Simulation summary

## Sr3Zr2O7 (space group I4/mmm)
DFT-r2SCAN results
unit cell volume (Z = 2): 358.9 Å³
volume per atom: 14.95 Å³

## Al5NPAs3 (space group R3m)
DFT-r2SCAN results
cell volume V (hexagonal axes): 591.2 Å³
number of formula units Z: 3